compound, symmetry, case, method, remark, adsorption energy of C by RPBE [eV]
AgCd2InS4, Cm, (010) surface, RPBE, relaxed again to a volume 9% larger than its try's, 4.46